Simulation summary

Formula	Space group	Method	Remark	Result
SnLiCo<sub>2</sub>	Fm-3m, No. 225	DFT (LDA)	-	cell volume (Z = 4) 194.2 Å³; volume per atom 12.14 Å³
IrPdYb	Imma, No. 74	DFT-PBEsol	doubtful: two programs disagree under PBEsol	unit cell volume 211.8 Å³; number of formula units Z 4
CaPbTi2O6	Pmc21	r2SCAN+rVV10	-	unit cell volume 234.6 Å³; number of formula units Z 2
NiMnCoFe	P4mm, No. 99	MEAM (force field)	-	unit-cell volume (Z = 1) 45.99 Å³
RhCu<sub>3</sub>Sc<sub>2</sub>Si<sub>4</sub>	C222, No. 21	PET-OMat-S (machine-learned potential)	-	volume of the unit cell 299.3 Å³; number of formula units Z 2
CuO	P4<sub>2</sub>/mmc, No. 131	DFT-PBE	-	unit cell volume (Z = 2) 44.72 Å³
La<sub>2</sub>Mg<sub>2</sub>Sb<sub>2</sub>As	I4/mmm, No. 139	hybrid DFT (HSE06)	-	unit cell volume 402.7 Å³; number of atoms in the cell 14
ordered InP<sub>0.5</sub>Sb<sub>0.5</sub>	P-4m2, No. 115	PET-MAD-S 1.6 (machine-learned potential)	-	volume of the unit cell (4 atoms) 120.2 Å³
Ga<sub>2</sub>In<sub>4</sub>Ca<sub>3</sub>As<sub>6</sub>	C2/m, No. 12	DFT (r2SCAN)	-	unit cell volume (Z = 2) 768.3 Å³
La3Si	Pnma	DFT-PBEsol	-	unit-cell volume 473.8 Å³; number of formula units Z 4
ordered Mg<sub>0.25</sub>Cd<sub>0.75</sub>S<sub>0.75</sub>Te<sub>0.25</sub>	P3m1, No. 156	PET-OMat-S (machine-learned potential)	-	volume of the unit cell (16 atoms) 443.6 Å³; volume per atom 27.73 Å³
ordered GeTe<sub>0.25</sub>Se<sub>0.75</sub>	P6<sub>3</sub>mc, No. 186	r2SCAN+rVV10	-	unit cell volume 799.4 Å³; number of atoms in the cell 32
C15 Zn<sub>2</sub>Mg	-	DFT-PBEsol	-	unit cell volume 382.6 Å³; number of atoms in the cell 24
In<sub>4</sub>SbTe<sub>3</sub>	I4/mmm, No. 139	DFT (r2SCAN)	-	conventional cell volume 474.0 Å³; number of formula units Z 2
MoPI	P-6m2, No. 187	rev-vdW-DF2	-	unit-cell volume 124.1 Å³; number of formula units Z 2
ordered Cd<sub>0.25</sub>Zn<sub>0.75</sub>Se<sub>0.75</sub>Te<sub>0.25</sub>	Pmm2, No. 25	PET-OMAD-S (machine-learned potential)	-	cell volume (8 atoms) 201.1 Å³
YIrGa	Pnma	DFT (r2SCAN)	-	unit cell volume 227.5 Å³; number of formula units Z 4
CaYCu4	F-43m	MS-PBEl	-	conventional cell volume 410.2 Å³; number of atoms in the cell 24; volume per atom 17.09 Å³
Mg2O(SO4)	C2/m	r2SCAN+rVV10	-	unit-cell volume 396.2 Å³; number of formula units Z 4
Al<sub>6</sub>VTa	Cmmm, No. 65	PET-OMAD-S (machine-learned potential)	-	unit-cell volume 240.9 Å³; number of atoms in the cell 16
ordered Hg<sub>0.4</sub>Zn<sub>0.6</sub>S	R3m, No. 160	hybrid DFT (HSE06)	-	cell volume V (hexagonal axes) 668.0 Å³; number of atoms in the cell 30
rock-salt YbSe	Fm-3m	r2SCAN+D4	-	cell volume 195.0 Å³; number of formula units Z 4
SnSi<sub>4</sub>C	Imm2, No. 44	DFT (r2SCAN)	-	volume of the conventional unit cell (12 atoms) 222.5 Å³
geversite (PtSb<sub>2</sub>)	-	BEEF-vdW	-	cell volume (Z = 4) 289.2 Å³